DFT results

We ran DFT-r2SCAN on monoclinic Y2Co3Ni (space group C2/c) and found that its conventional cell volume is 370.3 Å³ and its number of atoms in the cell is 24.
When rhombohedral Bi2Te3 (space group R-3m) is calculated with PET-OMat-S+D3(BJ) (machine-learned potential), the conventional cell volume (hexagonal axes) is 507.6 Å³ and the number of formula units Z is 3.